[r2SCAN+U] franklinite (ZnFe2O4), (100)-oriented surface: E_ads(H) on an anion = -1.06 eV